{"formula": "ordered KTa₀.₅Nb₀.₅O₃", "sg": "Cm", "xc": "r2SCAN+rVV10", "net moment [μB/atom]": 0.0}
{"formula": "NaCa₃N", "sg": "P6₃/mmc", "xc": "r2SCAN+rVV10", "net moment [μB/atom]": 0.0}
{"formula": "CaNi₂Ge₂", "sg": "I4/mmm", "xc": "DFT-PBEsol", "net moment [μB/atom]": 0.0}
{"formula": "LiBe3GaS5", "sg": "P1", "xc": "DFT-r2SCAN", "net moment [μB/atom]": 0.0}
{"formula": "CaSbI₂", "sg": "P-3m1", "xc": "rev-vdW-DF2", "net moment [μB/atom]": 0.0}
{"formula": "Cs2Hg2ZnPo4", "sg": "C222", "xc": "r2SCAN+rVV10", "net moment [μB/atom]": 0.0}
{"formula": "NaVWO6", "sg": "P1", "xc": "DFT (LDA)", "net moment [μB/atom]": 0.0}
{"formula": "AlSbO4", "sg": "P-421m", "xc": "DFT-PBE", "net moment [μB/atom]": 0.0}
{"formula": "Ba₄OCl₆ (barium oxide chloride)", "sg": "P6₃mc", "xc": "r2SCAN+rVV10", "net moment [μB/atom]": 0.0}
{"formula": "SrIr2Ge2", "sg": "I4/mmm", "xc": "DFT-PBEsol", "net moment [μB/atom]": 0.0}
{"formula": "CoCu", "sg": "P-6m2", "xc": "DFT-PBE", "net moment [μB/atom]": 0.8}
{"formula": "InPb", "sg": "P-6m2", "xc": "DFT-r2SCAN", "net moment [μB/atom]": 0.0}
{"formula": "WN₂ (tungsten dinitride)", "sg": "P-3m1", "xc": "DFT-PBE", "net moment [μB/atom]": 0.0}
{"formula": "NbRhSn", "sg": "P6₃/mmc", "xc": "DFT-PBE", "net moment [μB/atom]": 0.0}
{"formula": "K₂BaPb", "sg": "P6₃/mmc", "xc": "r2SCAN+rVV10", "net moment [μB/atom]": 0.0}
{"formula": "LiCuAl₆", "sg": "Fm-3m", "xc": "DFT-r2SCAN", "net moment [μB/atom]": 0.0}
{"formula": "MnSeS", "sg": "Pmn2₁", "xc": "DFT-r2SCAN", "net moment [μB/atom]": 0.0}
{"formula": "Ti₅Sn₄", "sg": "P6₃/mcm", "xc": "DFT-r2SCAN", "net moment [μB/atom]": 0.1}
{"formula": "Tl₂ZnBr₄", "sg": "P2₁", "xc": "DFT-r2SCAN", "net moment [μB/atom]": 0.0}
{"formula": "NaMn₂As₂", "sg": "I4/mmm", "xc": "DFT-r2SCAN", "net moment [μB/atom]": 0.0}
{"formula": "rock-salt barium monoselenide", "xc": "DFT-PBE", "net moment [μB/atom]": 0.0}
{"formula": "YTiTaO₆ (yttrium titanium tantalum oxide)", "sg": "Pc", "xc": "DFT-r2SCAN", "net moment [μB/atom]": 0.0}
{"formula": "YbAl₂S₄ (ytterbium thioaluminate)", "sg": "Cccm", "xc": "DFT-r2SCAN", "net moment [μB/atom]": 0.0}
{"formula": "tetragonal spinel lithium zinc niobate", "sg": "P4₃22", "xc": "r2SCAN+rVV10", "net moment [μB/atom]": 0.0}
{"formula": "RbCN", "sg": "Pmmn", "xc": "r2SCAN+rVV10", "net moment [μB/atom]": 0.0}
{"formula": "LaBr₂F", "sg": "P6₃/mmc", "xc": "DFT-r2SCAN", "net moment [μB/atom]": 0.0}
{"formula": "SnAs₂S", "sg": "Pmn2₁", "xc": "r2SCAN+rVV10", "net moment [μB/atom]": 0.0}
{"formula": "LiVO₃ (lithium metavanadate)", "sg": "C2/m", "xc": "r2SCAN+rVV10", "net moment [μB/atom]": 0.0}
{"formula": "LiOH·2H₂O", "sg": "Fdd2", "xc": "r2SCAN+rVV10", "net moment [μB/atom]": 0.0}
{"formula": "Cr₂ThSi₂O₈", "sg": "P422", "xc": "r2SCAN+U", "net moment [μB/atom]": 0.0}
{"formula": "ordered Ta₀.₅Nb₀.₅Re", "sg": "Fm-3m", "xc": "DFT-r2SCAN", "net moment [μB/atom]": 0.0}
{"formula": "Cd₂O(OH)₂", "sg": "P-3m1", "xc": "r2SCAN+D3", "net moment [μB/atom]": 0.0}